Computed values

bcc Cr(110) grown on cubic SrS(100), coincidence cell 2 by r²SCAN+rVV10 => closest atomic contact across the interface 2.51 Å, interface dipole potential 2.92 eV
SrMg2Pd (space group Cmcm), (010) surface, ending in Sr over 2 Mg by DFT (r2SCAN) => displacement of surface strontium atoms away from the middle of the slab -0.08 Å
BeLi<sub>2</sub>SiTe<sub>4</sub> (space group No. 1) by DFT (PBEsol) => a 7.246 Å, lattice constant b 7.328 Å, unit cell dimension c 8.875 Å, crystal density 4.126 g cm⁻³, average nearest-neighbor distance 2.458 Å, minimum first-shell distance around Be 2.263 Å
BaV<sub>2</sub>O<sub>10</sub>As<sub>2</sub> (space group No. 9) by r²SCAN+U => formation energy relative to the convex hull 6 meV/atom, crystal density 4.64 g cm⁻³